Simulation summary

compound; space group; case; theory; result
Am5V2O12; C2/m; -; r2SCAN+U; "6d-projected electron count per Am site in the occupied bands 1.2; occupied Am 6d band centre relative to EF -4.64 eV; 5f-projected electron count per Am site in the occupied bands 6.1; occupied Am 5f band centre relative to EF -1.06 eV; 3d-projected electron count per V site in the occupied bands 2.9; occupied V 3d band centre relative to EF -4.00 eV"
YAM (Al2Y4O9); -; Mg(Al) center, Wyck. 4e, frac. coords [0.09, 0.68, 0.38]; r2SCAN with HSE06 band edges; "(0/-1) CTL above the VBM 1.55 eV; (0/-1) CTL below the CBM 4.58 eV"